DFT results

According to HSE06, orthorhombic MgBa2K3Sb3 (Amm2) has a calculated band gap of 1.33 eV.
At the HSE06 level, NiP2 (Pnma) shows a calculated band gap of 0.88 eV. In the lab, NiP2 (C2/c) shows an optical gap of 0.73 eV (298 K).
According to DD-r2SCANH with spin-orbit coupling, tetragonal K4TeO5 (I4) has a calculated band gap of 5.63 eV.
According to HSE06, YAlNAs (P3m1) has a calculated band gap of 2.43 eV.
At the PBEsol+D3(BJ) level, tetragonal LiBSiO4 (I-4) (+1.6% (001) biaxial strain, out-of-plane dimension fixed) shows a calculated band gap of 6.33 eV.
According to HSE06, orthorhombic PbBa2 (Pnma) has a calculated band gap of 0.37 eV.
According to HSE06, cubic Cs2Po (Fm-3m) has a calculated band gap of 2.17 eV.
At the r2SCAN+rVV10 level, hexagonal AuBaGe (P63/mmc) shows a calculated band gap of 0.00 eV.